Simulation summary

According to DFT (r2SCAN), cubic Be4Na10Si4O17 in P-43m, No. 215 (remark: signs depend on the cell's orientation) has a piezoelectric strain coefficient (d14) of 7.5 pC/N.
At the r2SCAN+rVV10 and r2SCAN level, orthorhombic Re2O13S2 in Pba2, No. 32 (remark: signs depend on the cell's orientation) shows a piezoelectric strain coefficient (d15) of 7.3 pC/N, a piezoelectric strain coefficient (d24) of -0.6 pC/N, a piezoelectric strain coefficient (d31) of -3.3 pC/N, a piezoelectric strain coefficient (d32) of -0.5 pC/N and a piezoelectric strain coefficient (d33) of 10.6 pC/N.
According to DFT (r2SCAN), tetragonal KSb4F13 in I-4, No. 82 (remark: signs depend on the cell's orientation) has a piezoelectric strain coefficient (d14) of -14.0 pC/N, a piezoelectric strain coefficient (d15) of -27.3 pC/N, a piezoelectric strain coefficient (d31) of -17.0 pC/N and a piezoelectric strain coefficient (d36) of 33.4 pC/N.
At the r2SCAN+U and HSE06 level, triclinic V3MoP6O24 in P1, No. 1 (remark: signs depend on the cell's orientation) shows a piezoelectric strain coefficient (d31) of 1.6 pC/N, a piezoelectric strain coefficient (d32) of 0.2 pC/N, a piezoelectric strain coefficient (d33) of 0.0 pC/N, a piezoelectric strain coefficient (d34) of -0.1 pC/N, a piezoelectric strain coefficient (d35) of -1.1 pC/N and a piezoelectric strain coefficient (d36) of -0.4 pC/N.